DFT results

monoclinic MgTeCl6 (space group C2/m, #12) was studied in r2SCAN+rVV10, where its cell volume (Z = 2) equals 407.4 Å³.